First-principles data

GdSbTe [P4/nmm, no. 129] by r2SCAN+rVV10 → net magnetic moment μ 0.0 Bohr magnetons per atom
NiMg4Ge [P4/nbm, no. 125] by DFT-PBEsol → net magnetic moment μ 0.0 Bohr magnetons per atom
Mg8Th6Na2RbP8N6H [P3m1, no. 156] by r2SCAN+rVV10 → net magnetic moment μ 0.0 Bohr magnetons per atom
Ga3Nb6N2 [P-31m, no. 162] by DFT-r2SCAN → net magnetic moment μ 0.0 Bohr magnetons per atom